{"compound": "P-3m1 Ag2F(01-11) on P-3m1 MgBr2(0001)", "method": "r²SCAN+rVV10", "remark": "this method failed a lab check: work of separation", "work of separation [J/m²]": 0.35}
{"compound": "cubic CdSe(110)/ZnTe(110) stack", "method": "r²SCAN+rVV10", "work of separation [J/m²]": 0.938, "shortest distance across [Å]": 2.44}
{"compound": "Pt(110)/RbHgF₃(110) stack, coincidence cell 2", "method": "r²SCAN+rVV10", "remark": "this method failed a lab check: work of separation", "work of separation [J/m²]": 1.34}
{"compound": "PtO₂(010)/AlSb(110) stack", "method": "r²SCAN+rVV10", "work of separation [J/m²]": 3.61, "shortest distance across [Å]": 1.76, "interface dipole [eV]": 2.80}
{"compound": "SrO(100)/cubic HfO₂(110) stack, coincidence cell 2", "method": "r²SCAN+rVV10", "work of separation [J/m²]": 1.06, "shortest distance across [Å]": 2.09, "interface dipole [eV]": -1.74}
{"compound": "NiAl(110)/CaMoO₄(112) stack", "method": "r²SCAN+rVV10", "remark": "this method failed a lab check: work of separation", "work of separation [J/m²]": 0.66}
{"compound": "TiGa₃(101)/TaNi₃(100) stack", "method": "r²SCAN+rVV10", "work of separation [J/m²]": 3.77, "shortest distance across [Å]": 2.26, "contact potential [eV]": -0.484}
{"compound": "Im-3m Ta(110) on Cmcm Ta3N5(001)", "method": "r²SCAN+rVV10", "remark": "this method failed a lab check: work of separation", "work of separation [J/m²]": 4.09}